First-principles data

With DFT (r2SCAN), we obtain for the Ne_i defect in Sr2Pt7Ga12 [P-6, No. 174] (remark: with the framework broken) a Ne binding energy (one added atom) of -2.06 eV.